DFT results

## Cu₂Ga₂SeS₃ in C2, S vacancy (VS), 4c (0.25, 0.24, 0.25)
HSE06 results
remark: further charges may be stable
ε(-/0) − Ev: 1.59 eV
Ec − ε(-/0): 0.35 eV
ε(2-/-) − Ev: 1.72 eV
Ec − ε(2-/-): 0.22 eV

## ZnGeAsP in Cc, Zn vacancy
HSE06 results
ε(0/2+) − Ev: 0.16 eV
Ec − ε(0/2+): 1.44 eV
ε(2-/0) − Ev: 0.31 eV
Ec − ε(2-/0): 1.30 eV

## HfS₂ (hafnium disulphide) in R3̄m, Nb substituting for Hf (NbHf)
HSE06 results
ε(0/+) − Ev: 0.90 eV
Ec − ε(0/+): 0.91 eV
ε(-/0) − Ev: 1.61 eV
Ec − ε(-/0): 0.21 eV

## ScWN₃ in R3c, N self-interstitial (Nᵢ)
r²SCAN with HSE06 band edges results
remark: further charges may be stable
ε(+/5+) − Ev: 1.67 eV
Ec − ε(+/5+): 0.77 eV
ε(-/+) − Ev: 1.75 eV
Ec − ε(-/+): 0.69 eV

## pyrite-type magnesium ditelluride, N substituting for Te (NTe)
r²SCAN+rVV10 with HSE06 band edges results
ε(-/0) − Ev: 0.05 eV
Ec − ε(-/0): 1.77 eV

## SnGeTe2 in R3m, Ho on Sn's site
r²SCAN+rVV10 with HSE06 band edges results
remark: further charges may be stable; 4f levels left out
ε(0/+) − Ev: 0.28 eV
Ec − ε(0/+): 0.00 eV

## LiAg₂PS₄ in I4̄2m, Ni substituting for Li (NiLi)
r²SCAN with HSE06 band edges results
remark: further charges may be stable
ε(0/+) − Ev: 0.71 eV
Ec − ε(0/+): 2.06 eV
ε(2-/0) − Ev: 2.43 eV
Ec − ε(2-/0): 0.33 eV
ε(3-/2-) − Ev: 2.67 eV
Ec − ε(3-/2-): 0.10 eV

## KHfS₂F in P2₁/m, Hf vacancy (VHf)
r²SCAN with HSE06 band edges results
ε(2+/3+) − Ev: 0.06 eV
Ec − ε(2+/3+): 2.69 eV
ε(4-/2-) − Ev: 2.26 eV
Ec − ε(4-/2-): 0.49 eV